Simulation summary

With r²SCAN, we obtain for Ti4C2PS [P-6m2] a colour CIELAB (L*) of 74, a colour CIELAB (a*) of 2, a colour CIELAB (b*) of 3 and a colour CIELAB (C*) of 4.